Computed values

With r²SCAN, we obtain for a vacancy of O next to a vacancy of O in Si2N2O [Cmc21] (remark: v_O–v_O(+4) may not be converged) an ε(4+/2+) − Ev of -0.28 eV.